r²SCAN gives Tb4CBi2 (space group I4/mmm) a cell volume of 377.3 Å³ and a number of atoms in the cell of 14.

r2SCAN+rVV10 gives Cs5LaBi4Te10 (space group C2/m) a cell volume (Z = 2) of 1639 Å³.

HSE predicts that CaMgAu2Ga (space group F222) has a cell volume (Z = 4) of 429.5 Å³.

r²SCAN predicts that BaLaPd4GeSi3 (space group P4/mmm) has a cell volume of 397.8 Å³ and a number of atoms in the cell of 20.

r²SCAN predicts that Fe2NiAl (space group Immm) has a cell volume (Z = 2) of 94.72 Å³ and a volume per atom of 11.84 Å³.

GGA-PBEsol gives Ti2CrGa2 (space group P4/mbm) a cell volume of 150.3 Å³ and a number of formula units Z of 2.

r2SCAN+rVV10 predicts that CsNa2Cu2Cl6 (space group P-1) has a cell volume of 292.2 Å³, a number of formula units Z of 1 and a volume per atom of 26.56 Å³.

GGA-PBEsol gives La3CI5 (space group P-1) a cell volume of 661.2 Å³ and a number of formula units Z of 2.

GGA-PBEsol predicts that LaSc2S3 (space group P-3m1) has a cell volume of 115.8 Å³ and a number of atoms in the cell of 6.

GGA-PBE gives Si8GeC7 (space group Pm) a cell volume of 194.0 Å³, a number of formula units Z of 1 and a volume per atom of 12.13 Å³.

GFN1-xTB (tight binding) predicts that BiTe (space group R-3m) (remark: doubtful: it relaxed to a cell whose proportions differ from the given one's by over 8%) has a cell volume (hexagonal axes) of 173.7 Å³ and a number of atoms in the cell of 6.

r2SCAN+rVV10 predicts that KNa5Bi2 (space group I41/amd) has a cell volume of 910.7 Å³ and a number of formula units Z of 4.